Mg₂Si (dimagnesium silicide) in Fm-3m, cubic, -3% uniaxial strain along [001] by PBEsol on HSE06 bands+SOC => directionally averaged electron mobility at 300 K 588.6 cm² V⁻¹ s⁻¹, electron mobility along the stress direction at 300 K 375.2 cm² V⁻¹ s⁻¹, electron mobility μ_e at 300 K averaged over directions normal to the stress axis 695.3 cm² V⁻¹ s⁻¹, 300 K hole mobility μ_p, avg. over crystal directions 253.3 cm² V⁻¹ s⁻¹, hole mobility along the stress direction at 300 K 291.6 cm² V⁻¹ s⁻¹, 300 K mobility of holes averaged over directions perpendicular to the stress 234.2 cm² V⁻¹ s⁻¹ [experiment: unstrained Mg2Si (antifluorite, Fm-3m): electron mobility 400 cm²/(V s), hole mobility 70 cm²/(V s) (298 K)]